DFT results

CeSBr₃ [C2/m] / r²SCAN+U / ρ × λ (worst axis): 212 ×10⁻¹⁶ Ω m² / transport spin polarization: 100 %
Hf₃B₂N [P3̄m1], +2.4% [0001] uniaxial strain / SCAN+rVV10 / average DOS within approximately ±0.2 eV of the Fermi level: 0.321 states/eV per atom
Ti₂Te₃ [P2₁/m] / r²SCAN+rVV10 / bulk modulus: 48.4 GPa
Al₂AgLiSe₄ [I4̄] / r²SCAN+D3(BJ) / volume per atom: 23.4 A^3/atom